crystal	space group	method	result
HfZrSi	Ima2, #46	mBEEF	cell volume 223.3 Å³; number of formula units Z 4
CaY₂Mg₆	P6/mmm, #191	r²SCAN	unit-cell volume (9 atoms) 244.7 Å³; volume per atom 27.19 Å³
YCdIn₂	C2/m, #12	r²SCAN+D3(BJ)-ATM	volume of the unit cell (8 atoms) 188.7 Å³
Cr₄AlS₈	F4̄3m, #216	PBEsol	cell volume 802.7 Å³; number of formula units Z 4
SrCu2Sb2	P4/nmm	PET-OMat-S (machine-learned potential)	volume of the conventional unit cell (10 atoms) 228.0 Å³; volume per atom 22.80 Å³
Nb₄Ni₃PtSi₈	I4̄2m, #121	r²SCAN	volume of the unit cell (Z = 2) 451.2 Å³
Ba₃Dy₂P₄S₁₆	Pbcn, #60	PBEsol	cell volume V (Z = 4) 2410 Å³; volume per atom 24.10 Å³
Ag₂MnV₂F₁₄	C2/m, #12	PBE+U	volume of the conventional unit cell 530.9 Å³; number of atoms in the cell 38
hR24-WB₃	R3̄m, #166	rSCAN	unit-cell volume (hexagonal axes) 219.5 Å³; number of atoms in the cell 24
CoPt₄	I4/mmm, #139	r²SCAN-L	volume of the conventional unit cell 148.3 Å³; number of atoms in the cell 10; volume per atom 14.83 Å³
3R-LaCuO₂	-	PET-OMAD-S (machine-learned potential)	unit cell volume (hexagonal axes, Z = 3) 216.1 Å³
Zn2SSe	P3m1	Stillinger-Weber (force field)	volume of the unit cell 85.70 Å³; number of formula units Z 1; volume per atom 21.42 Å³
Lu3Ni2Au	P4/mmm	BEEF-vdW	unit-cell volume 118.5 Å³; number of formula units Z 1
NdPtSn	Pnma, #62	PBE	conventional cell volume 282.6 Å³; number of atoms in the cell 12
Mn₂Ir₄ZnGa	R3̄m, #166	r²SCAN	unit cell volume (hexagonal axes) 329.5 Å³; number of formula units Z 3; volume per atom 13.73 Å³
BiMgZnVO₆	P2₁/m, #11	r²SCAN	volume of the conventional unit cell (Z = 4) 526.8 Å³